Simulation summary

YNi2Ge2 (P4/nmm), using the YPt2Ge2 cell parameters by HSE06 hybrid DFT -> calculated band gap 0.00 eV
Cs3Ba2PaS6 (C2/m) by r2SCAN+rVV10 -> calculated band gap 2.33 eV
CaHgBr2 (R-3m), (11-20)-oriented surface, slab thickness = 14.5 Å by HSE12s+SOC (remark: doubtful: the result may owe much to the strain of another method's geometry) -> calculated band gap 2.20 eV
chalcopyrite silver gallium telluride, at a pressure of 0.5 GPa by CAM-B3LYP -> calculated band gap 3.49 eV [measured: AgGaTe2 (chalcopyrite, I-42d) at ambient pressure: band gap = 1.35 eV]